With r2SCAN+rVV10, we obtain for monoclinic Li2ThTe3 (space group C2/m, No. 12) a VBM-referenced center of mass of the occupied Te 5p partial DOS of -1.56 eV.